Compound; Space group; Theory; Remark; Result
Cs2HfI6; Fm-3m; PET-MAD-S 1.6+D3(BJ) (machine-learned potential); -; "unit cell volume 1540 Å³; number of atoms in the cell 36"
AgZn₂GaSe₄; Pm; PBEsol; -; "unit cell volume 188.3 Å³; number of atoms in the cell 8"
Y₃ScAl₄O₁₂; Pm; r²SCAN+D3(BJ)-ATM; -; "unit cell volume 198.4 Å³; number of formula units Z 1"
PdIr₃Si₈; Cmmm; MACE-MPA-0 (machine-learned potential); -; unit cell volume (Z = 2) 379.4 Å³
NaAlSi; P6₃/mmc; PET-OMat-S+D3(BJ) (machine-learned potential); -; "unit cell volume 134.8 Å³; number of atoms in the cell 6"
Sr₃InNbO₇; I4mm; PBEsol; -; "unit cell volume 344.1 Å³; number of formula units Z 2"
BaAu₄As₂; C2/m; PBEsol; -; "unit cell volume 325.4 Å³; number of formula units Z 2; volume per atom 23.24 Å³"
WO₃; R3̄c; PBEsol; doubtful: two programs disagree under PBEsol; "unit cell volume (hexagonal axes) 324.3 Å³; number of atoms in the cell 24"